DFT results

r2SCAN+rVV10 gives C10H14N2NiO6 (P21) a m*_DOS (electrons) of 8.9 m_e, a NC (300 K) of 6.6e+20 cm⁻³, a CB1–CB2 separation within the CBM spin channel of 0.00 eV, a hole effective mass of 11 m_e, an effective hole mass in the layer plane of 8.2 m_e and a hole density-of-states effective mass of 6.6 m_e. r²SCAN gives TaMgN2 (P4/mmm) an average Bader charge of Mg of 1.72 e, an average Bader charge of Ta of 2.28 e and an average Bader charge of N of -2.00 e. r2SCAN+U+rVV10 predicts that Co5NiO12 (C2/m) has a heat of formation of -0.78 eV/atom. r2SCAN+rVV10 gives Pt3S2 (R-3m) a calculated bandgap of 0.00 eV. r²SCAN gives Zr3Sc5 (Pmn21) a mean Bader basin volume V_Bader of Sc of 16.8 Å^3 and a mean Bader basin volume V_Bader of Zr of 35.9 Å^3. r2SCAN+rVV10 gives AgLiK2Te2 (Ibam) an energy above the convex hull of 6 meV per atom, a cohesive energy per atom of 2.94 eV/atom, a density of 4.20 g/cm³ and a formation energy E_f calculated with spin–orbit coupling (SOC) of -0.989 eV/atom. SevenNet-l3i5 (machine-learned potential) gives PbZn2Se2Te (P3m1) (remark: without LO-TO splitting) a maximum zone-center phonon frequency (no LO-TO splitting) of 193 cm⁻¹. GGA-PBEsol gives Sn substituting for In in Pd5InSe (P4/mmm) (1 in 4) a DOS within ~0.4 eV of EF of 0.470 states/eV per atom. CHGNet 0.3.0+D3(BJ) (machine-learned potential) predicts that SnZnKRb (P21/m) (remark: doubtful: it relaxed to a cell whose proportions differ from the given one's by over 8%) has a lowest q = 0 optical phonon frequency ν_opt (minus sign if imaginary) of -54.44 cm⁻¹. HSE gives AlGaScN3 (P3m1) (+1% axial strain along [1-100] at fixed cross-section) a calculated lowest direct band-gap energy E_dir of 3.228 eV. r2SCAN+rVV10 gives KNaCa2Cl6 (R3) an absolute value of eQV_zz/h at the sodium nucleus of 0.531 MHz and a frequency of the uppermost Na NQR line of 0.265 MHz. TASK predicts that CdHg3Se3Te (R3m) has a directional harmonic mean hole mass ⟨1/mh*⟩⁻¹ of 0.085 m_e.